At the r²SCAN level, VCr2C2 (space group Cmcm) shows a volume of the unit cell (Z = 4) of 192.4 Å³. According to PBEsol, tetragonal Ba1 Hf2 O6 Pb1 (space group P4/mmm) has a volume of the unit cell (10 atoms) of 141.7 Å³.